Ba3CaTb8Pd4O20 in I4, No. 79 / HSE / unit cell volume: 994.3 Å³ / number of formula units Z: 2 / volume per atom: 13.81 Å³
Ga3P2Sb in I-4m2, No. 119 / PET-MAD-S 1.6+D3(BJ) (machine-learned potential) / unit-cell volume: 270.1 Å³ / number of atoms in the cell: 12 / volume per atom: 22.50 Å³
GePbCSn in P-4m2, No. 115 / GGA-PBE / volume of the conventional unit cell: 193.4 Å³ / number of formula units Z: 2
Co4Pt in Imma / r²SCAN / unit cell volume (Z = 4): 237.6 Å³
MgLa2Li3Al4 in P-4m2, No. 115 / GGA-PBEsol / unit-cell volume: 217.3 Å³ / number of atoms in the cell: 10
LuScTa2Se8 in Cm / GGA-PBE / volume of the unit cell: 663.1 Å³ / number of atoms in the cell: 24
C12H18N2O4 in P21, No. 4 / r2SCAN+rVV10 / cell volume: 586.1 Å³ / number of formula units Z: 2
Zr4TaC4 in I4/m / GGA-PBEsol / volume of the unit cell: 246.1 Å³ / number of formula units Z: 2
CsBaTeF in P4/nmm, No. 129 / SCAN0 / unit-cell volume (8 atoms): 271.6 Å³ / volume per atom: 33.96 Å³
Ni7PdSn8 in P-1, No. 2 / r²SCAN / unit cell volume: 557.1 Å³ / number of atoms in the cell: 32 / volume per atom: 17.41 Å³
Mg3Y3AuSi2 in P-62m, No. 189 / LDA / unit cell volume: 184.2 Å³ / number of formula units Z: 1 / volume per atom: 20.46 Å³
Ra2Fe4AsP3 in Amm2, No. 38 / r2SCAN+rVV10 / conventional cell volume: 373.7 Å³ / number of atoms in the cell: 20 / volume per atom: 18.68 Å³